DFT results

At the r2SCAN+rVV10 level, trigonal Co2Ga2Rh3Te8 (P-3m1, No. 164) shows a formation energy of -0.26 eV per atom.

At the SevenNet-0 (machine-learned potential) level, Y2SiS (I41/amd) shows a formation energy of -1.43 eV per atom.